Q: What does r²SCAN+rVV10 give for monoclinic Au2 K2 Te4 Th1 (C2/m, No. 12)?
A: The ΔE_hull is 27 meV/atom, the cohesive energy E_c is 3.85 eV atom⁻¹, the crystallographic density D_x is 6.92 g/cm³ and the formation energy per atom including spin-orbit coupling is -0.971 eV atom⁻¹.

Task: estimate the r2SCAN result for tetragonal Al2 Cu2 Pt1 Rh1 Ti2 (P-4m2, No. 115).
Answer: worst-axis ρ_0λ 15.7 ×10⁻¹⁶ Ω m²

Task: estimate the r2SCAN result for CaFe2SiP (I4mm).
Answer: ΔH_f -0.58 eV atom⁻¹

Task: estimate the r²SCAN+rVV10 result for rhombohedral Ba4 Np1 Se6 (R-3c, No. 167).
Answer: DOS-weighted average of E − E_VBM over occupied Se 4p states -1.65 eV